DFT results

Formula; Space group; System; Method; Remark; Result
Na₂SrBe₂F₈; R3̄m; +3.6% shear strain between [11-20] and [1-100]; r²SCAN+rVV10; doubtful; hole mass (harmonic mean over directions) 5.147 m_e
Ca₆Se₃S₂; C2/m; -; r²SCAN+D4; doubtful; hole mass (harmonic mean over directions) 1.960 m_e
Mg3BeSe4; P-43m; -; LDA; -; "hole mass (harmonic mean over directions) 0.510 m_e; shear modulus (Hill average) 20.95 GPa; Young's modulus (Hill average) 56.09 GPa; highest zone-centre vibration of the computed cell 452.8 cm⁻¹; energy of mixing from MgSe and BeSe in the F-43m structure 42.86 meV/atom; Poisson's ratio (Hill average) 0.339"
La3YO4F4; I4mm; -; PBEsol; -; "hole mass (harmonic mean over directions) 2.361 m_e; shear modulus (Hill average) 43.27 GPa; Young's modulus (Hill average) 115.7 GPa; highest zone-centre vibration of the computed cell 553.4 cm⁻¹; energy of mixing from YOF and LaOF in the P4/nmm structure 15.33 meV/atom; Poisson's ratio (Hill average) 0.337"
scheelite-type BaMoO₄; -; -; r2SCAN; doubtful: two programs disagree under PBEsol; hole mass (harmonic mean over directions) 3.235 m_e
Ga₂Al₃PAs₄; R3m; -; WC; -; hole mass (harmonic mean over directions) 0.187 m_e
PbFCl-type BiOBr; -; -4.5% biaxial strain in the (001) plane, other dimensions held; rev-vdW-DF2; -; "hole mass (harmonic mean over directions) 0.847 m_e; median energy of the optical transitions 5.489 eV; energy relative to the unstrained cell 53.59 meV/atom; mean in-plane stress, positive in tension -9.763 GPa"
InGa₃Al₄P₈; R3m; -; LDA; -; hole mass (harmonic mean over directions) 0.405 m_e